First-principles data

| Formula | Space group | Functional | Result |
|---|---|---|---|
| Cl6 K1 Mo1 | Cm | r2SCAN+U+rVV10 | hole effective mass along the b axis 16 m₀; hole effective mass at 2 degrees from the crystallographic a direction 26 m₀ |
| C8H10Li4O13 | C2221 | r2SCAN | electronic band gap at the r2SCAN level without SOC 5.00 eV |